DFT results

HSE06 hybrid DFT gives C₁₂H₁₃N₃O₅ (space group #2) a calculated least direct gap of 4.10 eV and a calculated band gap with spin-orbit coupling of 4.10 eV.

rVV10 gives NbVSe₄ (space group #6) a volume of 22.1 Å³/atom.

r2SCAN meta-GGA predicts that Ba₂MgAg₄Sn₃ (space group #115) has a wavelength (dip in reflectance) of 410 nm and a reflectance (dip in reflectance) of 40 %.

r2SCAN meta-GGA predicts that Zr₂TiRu₃ (space group #123) has a bulk modulus of 202 GPa.

r2SCAN+U gives monoclinic CoV₂O₆ an electron mass (along b) of 2.4 m_e, an electron mass (at 5° from a) of 12 m_e and an electron mass (at 5° from the normal to the ab plane) of 35 m_e.

PBEsol+DMFT predicts that the (001) surface of GdRuO4 (space group P21/c) (3.6 Å film) (remark: not the ground state) has a largest lasting moment of a d shell in the paramagnet of 1.032 μB, a largest instantaneous moment of a d shell of 1.855 μB and a mass enhancement of the quasiparticles of 2.572.

r2SCANh gives Gd5Si3 (space group P63/mcm) a lattice constant a of 8.622 Å and a lattice constant c of 6.371 Å. Measurements on it find a = 8.51, c = 6.39 Å (Mn5Si3 type).

r2SCANh gives MnV₂O₅ (space group #63) a calculated least direct gap of 2.83 eV, a density of 3.78 g/cm³ and an energy above competing phases of 3 meV/atom.

r2SCAN meta-GGA gives Ti₂NbMn₃ (space group #123) a volume of 13.9 Å³/atom.

r2SCAN meta-GGA predicts that La₂InSn₈ (space group #123) has a unscreened plasma energy of free electrons of 4.86 eV, a least unscreened plasma energy over polarisations of 3.85 eV, a lowest plasmon of 13.23 eV, a plasmonic quality −ε1/ε2 at 633 nm of 0.60, a sunlight absorbed by an opaque piece of 26 % and a daylight through a 10 nm film of 17 %.

DFT (PBEsol) predicts that Na2MgGeS4 (space group I-42m) has a lowest optical phonon at the zone centre (negative if imaginary) of 81.27 cm⁻¹, a mean electronic relative permittivity of 5.122, a long-wavelength refractive index (mean over directions) of 2.263 and a birefringence (extraordinary less ordinary index) of 0.133.

r2SCAN meta-GGA gives La2ScZrP4 (space group P2/m) a resistivity times mean free path along worst axis of 26.6 ×10⁻¹⁶ Ω m².

r2SCAN meta-GGA gives BaSr₂Al₆ (space group #191) a nearest neighbours (Al–Al) of 2.57 Å, a nearest neighbours (Sr–Al) of 3.61 Å and a nearest neighbours (Ba–Al) of 3.63 Å.

DFT (PBEsol) gives Au2Pd3Sn2 (space group C2/m) a volume of 17.1 Å³/atom.

vdW-DF3-opt1 gives a neutral native aluminum interstitial (Alᵢ) in RuAl₅ (space group #140) (simulation box of 24 atoms) a density of states within about 0.4 eV of the Fermi level of 0.405 states/eV per atom.

r2SCAN meta-GGA gives the (010) Cu₂O surface (space group #63) (outermost layer Cu, subsurface O) a tensile surface stress averaged over directions of 0.1 N/m.